Computed values

According to r2SCAN+rVV10 shifted to the HSE06 gap, CdInBr3 [Pnma] has a direct absorption onset at α = 1 μm⁻¹ of 3.12 eV, a theoretical absorption edge offset above E_g of 0.45 eV, a direct absorption onset at α = 10 μm⁻¹ of 3.73 eV, a direct optical absorption coefficient α at λ = 589 nm of 0.00 per μm and a theoretical maximum power conversion efficiency of a 0.5 μm thick solar cell from direct absorption of 3.5 %.
According to r2SCAN+U, MnCr2V3(PO4)6 [P1, triclinic] has a mean atomic volume of 11.8 A^3/atom.
According to DFT-r2SCAN, the (001) surface of Zn3Mo2O9 [P21/m] (ending in O over O and Mo, from the bulk band edges) has a surface ionization potential (IP) of 8.09 eV.
At the DFT-r2SCAN level, InSnF7 [P21/c, monoclinic] shows a Froehlich coupling parameter of the electron polaron of 3.29, a binding energy of the electron polaron of 158 meV, a m*_pol (electron) of 0.87 mₑ and a mean longitudinal optical phonon energy of 46 meV.
According to DFT-r2SCAN, CuPdTe2 [C2/m] has a mean atomic volume of 22.7 A^3/atom.
According to vdW-DF3-opt1, MoGeSi [P-62m, hexagonal] has a heat of formation of 0.13 eV atom⁻¹.
At the DFT-r2SCAN level, La3Ru2Ge3 [C2/m] (+2% biaxial strain in the (010) plane) shows a D(E) averaged from about 0.2 eV below to about 0.2 eV above E_F of 0.440 states/eV per atom, an energy relative to the unstrained structure of 7.201 meV atom⁻¹ and an average in-plane stress (σ_xx + σ_yy)/2 (tensile > 0) of 2.386 GPa.
At the r2SCAN shifted to the HSE06 gap level, CsCu5Se3 [Pmma, orthorhombic] shows an index of refraction along a at a wavelength of 589 nm of 3.81, a real part of the refractive index for E ∥ b at 589 nm of 3.21 and a n (E ∥ c, λ = 589 nm) of 2.78.